First-principles data

crystal & symmetry & functional & remark & result \\
\hline
KNaSiO3 & P21 & DFT-r2SCAN & - & unit-cell volume 172.1 Å³; number of formula units Z 2; volume per atom 14.34 Å³ \\
TaNbC$_2$ & No. 74 & SevenNet-0 (machine-learned potential) & - & unit cell volume 363.0 Å³; number of formula units Z 8 \\
Ba$_3$Hf$_2$TiP$_6$ & No. 12 & PET-MAD-S 1.6 (machine-learned potential) & - & volume of the conventional unit cell 575.1 Å³; number of formula units Z 2 \\
Ca2Ga2O5 & Ima2 & DFT-r2SCAN & - & unit-cell volume 434.5 Å³; number of atoms in the cell 36; volume per atom 12.07 Å³ \\
GeH & P-3m1 & r2SCAN+rVV10 & doubtful: two programs disagree under rev-vdW-DF2 & unit-cell volume (4 atoms) 68.02 Å³ \\
Ca2Pt2Zn & Immm & DFT-HSE06 & - & cell volume (10 atoms) 211.9 Å³ \\
LuLiSSe & No. 166 & DFT-PBEsol & - & unit cell volume (hexagonal axes, Z = 6) 495.4 Å³ \\
Ba2Al3InO8 & P3 & OFR2 & - & unit cell volume (14 atoms) 219.5 Å³ \\
HfO(CO3) & P-1 & r2SCAN+rVV10 & - & cell volume V 127.2 Å³; number of atoms in the cell 12 \\
SrAgTeF & P4/nmm & DFT-PBEsol & - & unit cell volume (8 atoms) 174.8 Å³ \\
Sr2YN2 & R-3m & DFT-r2SCAN & - & volume of the unit cell (hexagonal axes, Z = 3) 337.8 Å³ \\
Cd$_3$SeS$_2$ & No. 36 & Stillinger-Weber (force field) & - & volume of the unit cell 618.0 Å³; number of atoms in the cell 24 \\
Be$_3$H$_4$ClF & No. 1 & DFT-HSE06 & - & conventional cell volume 99.18 Å³; number of atoms in the cell 9 \\
PdP2 & Cmce & rev-vdW-DF2 & - & volume of the unit cell (Z = 4) 198.1 Å³ \\
SnTaSe$_2$ & No. 5 & DFT-r2SCAN & - & unit-cell volume 383.7 Å³; number of atoms in the cell 16; volume per atom 23.98 Å³ \\
ordered PbS$_{0.5}$Se$_{0.5}$ & No. 123 & DFT-PBEsol & - & cell volume V (4 atoms) 108.4 Å³; volume per atom 27.10 Å³ \\
SrLuAgSSe$_2$ & No. 63 & DFT-r2SCAN & - & unit cell volume (24 atoms) 577.1 Å³ \\
ZnCdSb$_2$O$_7$ & No. 74 & DFT-PBEsol & - & unit cell volume (44 atoms) 529.4 Å³; volume per atom 12.03 Å³ \\
Ba$_3$TaZr$_2$O$_9$ & No. 123 & MACE-MPA-0 (machine-learned potential) & - & unit-cell volume (Z = 1) 224.8 Å³ \\
NaMnMoN$_3$ & No. 9 & DFT-HSE06 & - & volume of the unit cell 342.5 Å³; number of atoms in the cell 24; volume per atom 14.27 Å³ \\
CaS$_2$O$_6$ & No. 146 & SevenNet-0+D3(BJ) (machine-learned potential) & - & unit cell volume (hexagonal axes) 431.3 Å³; number of formula units Z 3 \\
Y$_2$Sc$_4$AlInN$_8$ & No. 2 & DFT-PBE & - & cell volume V 195.3 Å³; number of formula units Z 1 \\
β-Mg2P2O7 & C2/m & DFT-r2SCAN & - & volume of the unit cell 233.4 Å³; number of formula units Z 2 \\
V$_3$(PO$_4$)$_2$ & No. 14 & DFT-HSE06 & - & volume of the conventional unit cell (26 atoms) 337.7 Å³; volume per atom 12.99 Å³ \\
Cu$_2$GaFeO$_4$ & No. 187 & DFT-PBEsol & doubtful & unit cell volume (Z = 2) 164.8 Å³ \\
Ba2TiTaO6 & P4/mmm & PBE+rVV10L & - & unit cell volume (10 atoms) 135.5 Å³; volume per atom 13.55 Å³ \\
Y$_2$Cu$_2$In & No. 65 & DFT-r2SCAN & - & conventional cell volume (Z = 2) 213.5 Å³; volume per atom 21.35 Å³ \\
Ca$_2$AlTaO$_6$ & No. 148 & DFT-r2SCAN & - & cell volume V (hexagonal axes, 30 atoms) 333.2 Å³; volume per atom 11.11 Å³ \\
CdBeSSe & No. 8 & DFT-PBEsol & - & unit cell volume 325.7 Å³; number of formula units Z 4 \\
Cs$_3$Pm$_3$PaS$_8$ & No. 166 & r2SCAN+rVV10 & - & unit-cell volume (hexagonal axes, Z = 3) 1447 Å³; volume per atom 32.16 Å³ \\
L12 AgAu3 & Pm-3m & DFT-r2SCAN & - & unit cell volume (4 atoms) 69.76 Å³ \\
Ba$_2$Pd$_3$Si$_5$ & No. 72 & DFT-r2SCAN & - & cell volume V 794.8 Å³; number of atoms in the cell 40 \\